Computed values

Compound, Symmetry, Theory, Result
Sr2CaMoO6, Fm-3m, r2SCAN, cell volume (Z = 4) 564.7 Å³
TiSSe, P3m1, PBE+D3(BJ), cell volume (Z = 1) 57.96 Å³
ReMoPBi3, Cm, MACE-MPA-0 (machine-learned potential), cell volume 259.1 Å³; number of formula units Z 2
Ba6MgLi, I4/mmm, PBEsol, cell volume (Z = 2) 792.7 Å³
BeCaO2, I-42d, r2SCAN, cell volume 162.6 Å³; number of formula units Z 4
Cu2MgSiTeSe3, Cm, r2SCAN, cell volume (16 atoms) 372.0 Å³
MnFeSe2, P-4m2, rev-vdW-DF2, cell volume 72.40 Å³; number of atoms in the cell 4
SrBi2Sc2O7, R32, MACE-MPA-0 (machine-learned potential), cell volume (hexagonal axes) 707.0 Å³; number of formula units Z 3
LaYO3, P3m1, PBEsol, cell volume 219.1 Å³; number of atoms in the cell 15
thortveitite-type Mg2As2O7, -, r2SCAN, cell volume (Z = 2) 259.2 Å³
HfSiO4, P-4m2, PBE, cell volume (6 atoms) 62.29 Å³
ZrCoGa, P-62m, r2SCAN, cell volume (Z = 3) 139.3 Å³; volume per atom 15.48 Å³
LiMg2, P-62m, LDA, cell volume (Z = 2) 122.1 Å³; volume per atom 20.35 Å³
VNiP, Pnma, LDA, cell volume (12 atoms) 132.4 Å³
SiCH6Br2, P-1, r²SCAN+D4, cell volume (Z = 2) 304.8 Å³
La2PSe, R-3m, r2SCAN, cell volume (hexagonal axes) 338.4 Å³; number of formula units Z 3